Calculations on LiTi2Cl6 (C2/m) with r2SCAN+U+rVV10 yield a ΔE_hull of 0.0 meV/atom and a mass density of 2.68 g cm⁻³.